Simulation summary

## fersmite (calcium metaniobate), (100)-oriented surface, on: anion
DFT (r2SCAN) results
energy of adsorption Ead of H bound to an anion: 0.44 eV